DFT results

When NiRhAl2 (R3m) is calculated with DFT (PBEsol), the cell volume (hexagonal axes) is 161.8 Å³ and the number of formula units Z is 3.